## Ni8Co3Fe (P-31m)
DFT-r2SCAN results
energy above the ground-state hull: 36 meV per atom
energy of cohesion: 4.69 eV per atom
electronic DOS g(E_F): 0.85 per eV per atom
bare Sommerfeld coefficient: 24.0 mJ/(mol K²)
D_calc: 9.12 g/cm3

## Co2NiCuAl4 (P4mm)
PBEsol+DMFT results
Sommerfeld parameter γ: 9.952 mJ/(mol K²)

## BaLa3Au4 (Pm)
DFT-r2SCAN results
energy above the ground-state hull: 36 meV per atom
energy of cohesion: 4.28 eV per atom
electronic DOS g(E_F): 0.91 per eV per atom
bare Sommerfeld coefficient: 17.12 mJ/(mol K²)
D_calc: 9.68 g/cm3
formation energy with SOC: -0.855 eV per atom

## Hg3RbFr4F12 (Im-3m)
DFT-r2SCAN results
S_vib at 50 K: 184 J/(mol K)
S_vib at 100 K: 398 J/(mol K)
S_vib at 200 K: 684 J/(mol K)
S_vib at 298 K: 868 J/(mol K)
S_vib at 600 K: 1206 J/(mol K)
S_vib at 1000 K: 1460 J/(mol K)

## Al9FeSr (P63/mmc)
DFT-r2SCAN results
energy above the ground-state hull: 10 meV per atom
energy of cohesion: 3.72 eV per atom
electronic DOS g(E_F): 0.27 per eV per atom
bare Sommerfeld coefficient: 7.2 mJ/(mol K²)
D_calc: 3.26 g/cm3

## Sc4Ni2Zn5 (P2/m)
DFT-r2SCAN results
energy above the ground-state hull: 77 meV per atom
energy of cohesion: 3.35 eV per atom
electronic DOS g(E_F): 0.57 per eV per atom
bare Sommerfeld coefficient: 14.9 mJ/(mol K²)
D_calc: 5.56 g/cm3

## Au3Pd2Ca2 (C2/m)
DFT-r2SCAN results
energy above the ground-state hull: 13 meV per atom
energy of cohesion: 3.92 eV per atom
electronic DOS g(E_F): 0.32 per eV per atom
bare Sommerfeld coefficient: 5.32 mJ/(mol K²)
D_calc: 10.37 g/cm3
formation energy with SOC: -0.687 eV per atom

## WC-type ZrTe
DFT-r2SCAN results
isochoric molar heat capacity at 50 K: 14.6 J/(mol K)
isochoric molar heat capacity at 100 K: 33.8 J/(mol K)
isochoric molar heat capacity at 200 K: 44.8 J/(mol K)
isochoric molar heat capacity at 298 K: 47.6 J/(mol K)
isochoric molar heat capacity at 600 K: 49.2 J/(mol K)
isochoric molar heat capacity at 1000 K: 49.6 J/(mol K)